Calculated properties

## BaCr2(P2O7)2 (P-1), (01-1) surface, ending in O (out of CrO) over Cr (out of CrO) and O
r²SCAN+U results
offset of the empty surface band minimum below the bulk CBM: 1.33 eV
mean of the two principal surface stresses (tension positive): 0.6 N/m

## Pb2UTeO8 (P21/c), (100) surface, ending in half a plane of Pb over 2 O
r²SCAN results
offset of the empty surface band minimum below the bulk CBM: 0.15 eV
mean of the two principal surface stresses (tension positive): 0.7 N/m